| formula | space group | theory | result |
|---|---|---|---|
| Ga2SeS | R3m | LDA | volume of the unit cell (hexagonal axes) 530.9 Å³; number of formula units Z 6 |
| Mg2O(CN2) | P-3m1 | r2SCAN+rVV10 | unit cell volume 722.9 Å³; number of formula units Z 12; volume per atom 10.04 Å³ |